First-principles data

[r²SCAN with HSE06 band edges] TmPtSb (F-43m), Se on Sb's site, in the growth that favours it most: formation energy at the VBM for charge state +1 = 1.57 eV, formation energy at the VBM for charge state 0 = 2.18 eV
[r²SCAN+rVV10 with HSE06 band edges] SbPS4 (P-1), Sb on S's site, site 2i at 0.2 0.87 0.75, in the growth that favours it most: formation energy at the VBM for charge state +1 = 0.21 eV, formation energy at the VBM for charge state 0 = 1.34 eV, formation energy at the VBM for charge state -1 = 2.60 eV
[r²SCAN with HSE06 band edges] YAgSe2 (P2_12_12_1), Br-for-Se substitution, site 4a at 0.23 0.59 0.73, in the growth that favours it most: formation energy at the VBM for charge state +1 = -0.17 eV, formation energy at the VBM for charge state 0 = 1.83 eV
[r²SCAN+rVV10 with HSE06 band edges] In6Se7 (P21/m), Se vacancy, site 2e at 0.16 0.25 0.49, in the growth that favours it most (remark: further charges may be stable): formation energy at the VBM for charge state +2 = 0.89 eV, formation energy at the VBM for charge state 0 = 1.40 eV